DFT results

* ScZr₂Cl₃ in C2/m, #12: r2SCAN+D4 volume of the unit cell 550.1 Å³, number of formula units Z 4
* Cr₂Cu₂SbS₆ in C2/m, #12: MACE-MPA-0 (machine-learned potential) volume of the conventional unit cell (22 atoms) 468.4 Å³, volume per atom 21.29 Å³
* europium iron garnet (Eu₃Fe₅O₁₂): B3LYP unit cell volume (160 atoms) 1997 Å³
* cubic CrN: r2SCANh volume of the conventional unit cell 71.28 Å³, number of formula units Z 4, volume per atom 8.910 Å³
* Cs₂KI₃ in P3̄m1, #164: DFT-HSE06 cell volume (6 atoms) 328.5 Å³, volume per atom 54.74 Å³
* W₂Ni₃Si Laves phase: r2SCAN+rVV10 unit-cell volume (12 atoms) 142.7 Å³, volume per atom 11.89 Å³
* Sr₂OsRhO₆ in R3̄, #148: DFT-r2SCAN unit cell volume (hexagonal axes) 370.8 Å³, number of atoms in the cell 30, volume per atom 12.36 Å³
* TaNb₆Pt in Amm2, #38: DFT-r2SCAN conventional cell volume (Z = 2) 279.4 Å³
* PmMn2O6 in P-31m: DFT-r2SCAN unit-cell volume (9 atoms) 105.1 Å³
* Li₂Pd₃B in P4₃32, #212: BEEF-vdW conventional cell volume 323.8 Å³, number of atoms in the cell 24
* CoNi7 in Fm-3m: PET-OMat-S (machine-learned potential) unit cell volume 344.7 Å³, number of atoms in the cell 32
* NdAuIn in P6̄2m, #189: DFT-r2SCAN volume of the conventional unit cell (9 atoms) 218.8 Å³
* Ba₃ZrNb₂O₉ in P4/mmm, #123: SevenNet-l3i5 (machine-learned potential) unit cell volume 220.6 Å³, number of formula units Z 1
* β-Li₃N in P6₃/mmc, #194: DFT-PBEsol cell volume (Z = 2) 67.36 Å³, volume per atom 8.420 Å³
* GeSiC in I4̄m2, #119: vdW-DF2 unit cell volume (Z = 4) 182.3 Å³
* ScZrAl19B42 in Pm: DFT-r2SCAN volume of the conventional unit cell 545.0 Å³, number of atoms in the cell 63
* CaNd₂N₂Se in P6₃/mmc, #194: DFT-r2SCAN cell volume V (12 atoms) 237.7 Å³
* La₃Ag₂NiGa₂Sn in Imm2, #44: DFT-r2SCAN unit-cell volume 839.1 Å³, number of atoms in the cell 36
* TiSnO₄ in Cmmm, #65: SevenNet-l3i5 (machine-learned potential) cell volume 140.1 Å³, number of atoms in the cell 12
* telluronevskite (Bi₃TeSe₂): PBE+D3(BJ) cell volume V (12 atoms) 366.6 Å³
* YScInGaN₄ in P2/m, #10: DFT (LDA) volume of the unit cell 93.65 Å³, number of formula units Z 1
* CdHfO₃ in Cm, #8: DFT-PBE volume of the unit cell 255.6 Å³, number of atoms in the cell 20, volume per atom 12.78 Å³
* Cs₂CuMnS₄ in Fddd, #70: DFT-PBE unit cell volume (64 atoms) 1926 Å³
* Cd₆S₅Se in P3m1, #156: PET-MAD-S 1.6 (machine-learned potential) unit cell volume 310.7 Å³, number of formula units Z 1
* VRh₂Ga in P4/mmm, #123: PET-OMat-S (machine-learned potential) volume of the unit cell 55.49 Å³, number of atoms in the cell 4, volume per atom 13.87 Å³
* Hf₂GaC in R3̄m, #166: DFT-r2SCAN unit cell volume (hexagonal axes, 12 atoms) 193.5 Å³
* BaPd₃P₂ in C2/m, #12: DFT-r2SCAN conventional cell volume (24 atoms) 469.9 Å³
* 2H-VSe₂: r2SCAN+rVV10 unit cell volume 123.0 Å³, number of atoms in the cell 6
* CrIr₄Rh₂Pd in P4̄m2, #115: DFT-PBEsol cell volume 109.0 Å³, number of formula units Z 1
* Sr₃Mg₈Rh₄ in Fm3̄m, #225: DFT-r2SCAN cell volume 2549 Å³, number of atoms in the cell 120, volume per atom 21.24 Å³
* ZrCl2Br2 in P2/c: HSE06+D3 cell volume V 324.7 Å³, number of atoms in the cell 10
* GeTe in Ibam, #72: rev-vdW-DF2 unit-cell volume 575.1 Å³, number of formula units Z 8